Computed values

1. Pb3MgS3Se (R3m, no. 160): optB88-vdW average volume per atom 25.2 Å^3/atom
2. Pd-Co-Pt compound PdCoPt4 (Pmmm, no. 47): SevenNet-l3i5 (machine-learned potential) isotropic shear modulus μ (Hill approximation) 71.82 GPa, Young's modulus (Voigt–Reuss–Hill average) 196.0 GPa, ν_H 0.364, longitudinal sound speed in the polycrystalline material 4.382 km s⁻¹, polycrystalline transverse sound velocity 2.024 km s⁻¹, Debye temperature from elastic constants 275.7 K
3. Ti3CO3 (P2_1/m, no. 11): r2SCAN meta-GGA plasma energy 2.02 eV, square root of the mean-square Fermi velocity 2.60 ×10⁵ m/s, ρ·λ 35.2 ×10⁻¹⁶ Ω m², smallest intraband plasma frequency 1.25 eV, maximum plasma frequency 2.91 eV, resistivity × MFP along the best axis 17.8 ×10⁻¹⁶ Ω m²
4. Hf-Cu-Au compound HfCuAu (I4mm, no. 107): r2SCAN meta-GGA unscreened intraband plasma energy 3.39 eV, minimum unscreened plasma energy over polarizations 2.85 eV, energy of the lowest plasmon mode 11.77 eV, solar energy absorption of an opaque layer 49 %, luminous transmittance of a 10 nm thick film 21 %, bandwidth of hyperbolic dispersion 0.00 eV
5. dititanium oxide (Ti2O) (Pnnm, no. 58): r2SCAN meta-GGA optical absorption per unit volume of a small spherical particle in water between 400 and 700 nm 12 μm²/μm³, optical absorption per unit volume of a small spherical particle in water between 700 and 1350 nm 4.4 μm²/μm³
6. scandium titanium oxide (Sc2Ti2O7) (C2/m, no. 12): HSE06 hybrid DFT calculated minimum direct band gap 5.571 eV
7. CrFeAs4 (P2/m): r2SCAN meta-GGA C46 -3.8 GPa
8. GeSiC3 (Cm, no. 8), neutral Si-on-Ge antisite (Si_Ge) (4-fold site), 30-atom cell, from the pure elements: DFT (PBEsol) E_form -0.86 eV